First-principles data

r²SCAN run on Mn2NbGa (space group Fm-3m) finished: average net Bader charge per Mn atom = 0.09 e, average net Bader charge per Nb atom = 0.40 e, average net Bader charge per Ga atom = -0.57 e
HSE06 run on Th2C2Se (space group C2/c) finished: bandgap calculated with spin–orbit coupling (SOC) = 0.00 eV